{"compound": "CsCl-type TiRu", "method": "DFT-PBEsol", "intrinsic resistivity at 300 K [μΩ cm]": 5}
{"compound": "TiAlCu2", "space_group": "P4mm", "method": "MACE-MPA-0 (machine-learned potential)", "softest optical mode frequency at q = 0 (negative if unstable) [cm-1]": 153.6}